DFT results

compound, space group, system, method, remark, result
Au4Ag2Pd, #65, -, r²SCAN, -, formation energy per atom -0.03 eV per atom
TaRuP, Pnma, -, r2SCAN+rVV10, -, formation energy per atom -0.86 eV per atom
SnSeTe, #62, "antimony replacing tin, 1 in 8", r²SCAN, -, unit cell dimension a 16.32 angstrom; length of lattice vector b 4.124 angstrom; length of lattice vector c 5.970 angstrom; average nearest-neighbor distance at the 6-coordinate dopant site 2.956 angstrom; change in cell volume per atom -1.425 %
NiMgF6, #148, -, r2SCAN+U, -, magnesium electric field gradient (Vzz) -0.155 ×10²¹ V/m²; ηQ(Mg) 0.00; absolute value of eQV_zz/h at the magnesium nucleus 0.748 MHz; highest ν_NQR(Mg) 0.224 MHz; nickel electric field gradient (Vzz) 0.26 ×10²¹ V/m²; ηQ(Ni) 0.00
ordered Hf0.875Zr0.125O2, #2, at 300 K, r²SCAN, -, cubic-to-harmonic force ratio in percent at classical thermal displacements 12; percentage share of four-phonon interactions in the scattering of heat-conducting phonons 3
UBa2K2S6, #12, -, r2SCAN+rVV10 shifted to the HSE06 gap, -, RI at 589 nm (close to the ab-plane normal) 2.18; principal refractive index at 589 nm (8° from a) 2.32; b-axis refractive index at 589 nm 2.36
Mg3Ba, #225, -, r²SCAN, -, mean Ba Bader volume 31.7 Å^3; mean Mg Bader volume 30.1 Å^3
Ba7ZrB6O18, #148, "holmium replacing barium, site 3a at 0 0 0", r2SCAN with HSE06 band edges, further charges may be stable, "zero-phonon line for hole capture in charge state 0 4.47 eV; dFC (hole capture, initial charge state 0) 1.25 eV; average phonon energy ⟨ħω⟩ for hole trapping at a defect of charge 0 80 meV; HR factor S, lower limit (h⁺ capture, charge state 0) 15.7; classical barrier for nonradiative hole capture in charge state 0 2.09 eV; free-to-bound emission peak (radiative hole capture, initial q = 0) 3.23 eV"
PdO2F, C2221, -, DFT-LDA, without LO-TO splitting, highest optical phonon frequency at Γ 1060 1/cm
Zn2NiCa8, #12, -, r²SCAN, -, d ln μ/d ln V of the magnetic moment μ -0.46; bulk modulus −V(∂P/∂V) 21.2 GPa
Bi5In, #65, -, r2SCAN+rVV10, -, density of states at the Fermi level 0.58 per eV per atom
AlCdCuS3, #8, -2% biaxial strain in the (001) plane, GGA-PBEsol, without LO-TO splitting, highest optical phonon frequency at Γ 468 1/cm
Ni2Fe3SbP6O24, #146, -, r2SCAN+U, -, 5p-projected electron count per Sb site in the occupied bands 1.1; occupied Sb 5p band center relative to the valence band maximum -7.18 eV; 3p-projected electron count per P site in the occupied bands 1.0; occupied P 3p band center relative to the valence band maximum -5.29 eV; 2p-projected electron count per O site in the occupied bands 5.1; occupied O 2p band center relative to the valence band maximum -3.09 eV
Sr2MgH6, P-3m1, electrons, HSE06 + spin-orbit coupling, -, S at carrier concentration 1e+18 cm⁻³ and T = 600 K -636 μV K⁻¹; S at carrier concentration 1e+19 cm⁻³ and T = 600 K -438 μV K⁻¹; S at carrier concentration 1e+20 cm⁻³ and T = 600 K -245 μV K⁻¹; S at carrier concentration 1e+21 cm⁻³ and T = 600 K -87 μV K⁻¹
LiAsSeS, Pm, -, r²SCAN, -, electron DOS effective mass 0.35 mₑ; effective conduction band density of states (300 K) 5.2e+18 cm^-3; energy offset of the second conduction band from the first 0.77 eV; hole effective mass 0.31 mₑ; hole density-of-states effective mass 1.5 mₑ; hole effective density of states (Nv) at room temperature 4.8e+19 cm^-3
C8H6N4OS, P-1, -, r²SCAN, -, electronic band gap at the r2SCAN level without SOC 2.59 eV
ZrSi4C3Ge2, #44, -, rev-vdW-DF2, -, DOS near EF (about ±0.2 eV) 0.264 states/eV per atom
SrNiPdO4, Imma, -, HSE, -, largest magnitude of the magnetisation integrated over one Ni-centred atomic sphere 1.71 μB
Ga4PdNiSc2, #38, -, r²SCAN, -, absolute value of eQV_zz/h at the palladium nucleus 66.0 MHz; highest ν_NQR(Pd) 19.5 MHz
InAg2Sr, #216, -, r²SCAN, -, lowest zone-center optical phonon frequency (negative if imaginary) 56.59 1/cm
Cu3Au, #194, "lithium replacing copper, 1 in 18", r²SCAN, -, unit cell dimension a 5.280 angstrom; length of lattice vector c 4.317 angstrom; average nearest-neighbor distance at the 12-coordinate dopant site 2.645 angstrom; change in cell volume per atom 0.090 %
GePO3F, P21/c, -, r2SCAN+rVV10, -, bandgap pressure coefficient αP -88.5 meV/GPa; calculated V(dE_g/dV) 1.51 eV; calculated slope of the minimum direct gap vs. ln(V/V0) 1.51 eV; bulk modulus −V(∂P/∂V) 17.0 GPa
Cu2BaGeS4 (10-10), #152, "top layer half a layer of S, then Ge, from the bulk band edges", r²SCAN, -, E_vac − E_VBM 4.72 eV
MgAl2O4 spinel, Fd-3m, -1% biaxial strain in the (110) plane, r²SCAN, -, hole effective mass mh* harmonically averaged over directions 2.071 mₑ; E_strain 2.684 meV per atom; half-trace of the in-plane stress tensor (compression negative) -4.324 GPa